DFT results

formula	space group	case	theory	remark	electron effective mass [m_e]
SrGeSe3	P21/c	-	r²SCAN+rVV10	-	0.14
CdSbI	P21/m	-	r²SCAN+rVV10	-	0.24
AlGaBiSe4	P4/nnc	-	r²SCAN+rVV10	-	1.20
CsLi4NbO5	P-1	-	r²SCAN	-	2.60
TiZr3O8	I-42m	ε_biax = +0.8% in the (001) plane	HSE	doubtful	1.51
Mg2Zn2STe3	Pmm2	-	r²SCAN	-	0.19
Mo5FeMg4Sr10O30	P-1	-	r²SCAN+U	-	2.10
Ba4Si3O10	I4/mmm	-	r²SCAN	-	0.45
chalcopyrite SnMgP2	-	-	HSE06 with spin-orbit coupling where it matters, over all directions	-	0.18
ScBN2	P3m1	-	HSEsol	-	0.95
PbCs2Se2O8	R-3m	-	rVV10	-	0.62
MgAg2CaF6	P21/c	-	r²SCAN	-	0.53